First-principles data

PET-MAD-S 1.6 (machine-learned potential) run on Cs2AgF4 (I4/mmm) finished: volume of the conventional unit cell (Z = 2) = 290.0 Å³
rVV10 run on Pd₂Nb (Immm) finished: volume of the conventional unit cell = 98.34 Å³, number of atoms in the cell = 6, volume per atom = 16.39 Å³
HSE run on CrVO4-type titanium(III) orthophosphate finished: volume of the conventional unit cell (24 atoms) = 270.7 Å³
PET-OMat-S (machine-learned potential) run on RuTlCsBr₆ (I-4m2) finished: volume of the conventional unit cell (18 atoms) = 615.5 Å³, volume per atom = 34.19 Å³
GGA-PBEsol run on Pd₂Ca₃ (Immm) finished: volume of the conventional unit cell = 246.1 Å³, number of atoms in the cell = 10
PET-OMat-S (machine-learned potential) run on V₂Ti₂ZrN₅ (I4/mmm) finished: volume of the conventional unit cell (Z = 2) = 198.8 Å³
r²SCAN+U+rVV10 run on Pb3FeAs8O24 (P-31m) finished: volume of the conventional unit cell (36 atoms) = 432.7 Å³, volume per atom = 12.02 Å³
GFN1-xTB (tight binding) run on Cu₄OCl₂ (I4/mmm) finished: volume of the conventional unit cell (14 atoms) = 216.3 Å³
SevenNet-0 (machine-learned potential) run on Al₂Co₄NiCr (R-3m) finished: volume of the conventional unit cell (hexagonal axes) = 273.0 Å³, number of atoms in the cell = 24
r²SCAN run on Ga₄CdAs₄S (R3m) finished: volume of the conventional unit cell (hexagonal axes) = 696.6 Å³, number of atoms in the cell = 30, volume per atom = 23.22 Å³
GGA-PBEsol run on CoMoB₂ (Pnma) finished: volume of the conventional unit cell = 142.9 Å³, number of atoms in the cell = 16
r²SCAN run on magnesium metavanadate (C2/m) (remark: doubtful: a label or description may not fit the structure that was computed) finished: volume of the conventional unit cell = 233.2 Å³, number of formula units Z = 2
r²SCAN run on AuCs₃I₂ (I4/mmm) finished: volume of the conventional unit cell = 670.9 Å³, number of formula units Z = 2
r²SCAN run on lead zinc tungstate (I4/m) finished: volume of the conventional unit cell (20 atoms) = 256.4 Å³
GGA-PBEsol run on titanium(II) selenide (P6₃/mmc) finished: volume of the conventional unit cell = 65.92 Å³, number of atoms in the cell = 4, volume per atom = 16.48 Å³
r²SCAN+U+rVV10 run on CrAlF₅ (C2/m) finished: volume of the conventional unit cell = 169.1 Å³, number of formula units Z = 2, volume per atom = 12.08 Å³
GGA-PBE run on HfSiC₂ (P3m1) finished: volume of the conventional unit cell = 106.7 Å³, number of atoms in the cell = 8
r²SCAN run on Ca4Pd2Ag5 (P2/m) finished: volume of the conventional unit cell = 251.2 Å³, number of formula units Z = 1, volume per atom = 22.84 Å³
r²SCAN run on Lu₃N₂ (R-3m) finished: volume of the conventional unit cell (hexagonal axes) = 248.0 Å³, number of formula units Z = 3, volume per atom = 16.53 Å³
SevenNet-0 (machine-learned potential) run on PbMn₃ (Cmcm) finished: volume of the conventional unit cell (16 atoms) = 269.7 Å³
PET-OMAD-S (machine-learned potential) run on Y₃Sb₂Se (Immm) finished: volume of the conventional unit cell (Z = 2) = 320.9 Å³
TM run on Zn₄ScCa (Pmmm) finished: volume of the conventional unit cell = 109.4 Å³, number of atoms in the cell = 6, volume per atom = 18.24 Å³
GGA-PBEsol run on GaZnSr₆ (Cmmm) finished: volume of the conventional unit cell (Z = 2) = 632.8 Å³
rVV10 run on TaS₂H (R3m) finished: volume of the conventional unit cell (hexagonal axes, 12 atoms) = 186.1 Å³